Within r²SCAN+U, BaMo₂O₁₄P₃ (space group Cc, No. 9) is found to have an energy above hull of 0.0 meV/atom and a density of 3.94 g/cm³.
Within r2SCAN, CrYLaN₄ (space group P2₁/m, No. 11) is found to have a lattice constant a of 5.571 Å, a lattice constant b of 5.532 Å, a lattice constant c of 6.915 Å, a density of 5.509 g/cm³, a mean distance to the nearest neighbour of 1.932 Å and a β of the conventional cell of 108.2 °.
51R-silicon carbide (101̄1) (SiC-terminated, with SiC, SiC, SiC and Si₉C₉ beneath) was studied in r2SCAN, where its mean surface energy equals 3.27 J/m² and its mean tensile surface stress averaged over directions equals -0.2 N/m. Experimentally, SiC (phase not stated) has a mean surface energy of 2.8 J/m² (ceramic).
Within r2SCAN, V4Fe5Zn (space group P4/mmm) is found to have a nearest neighbours (V–Fe) of 2.46 Å and a nearest neighbours (Fe–Zn) of 2.56 Å.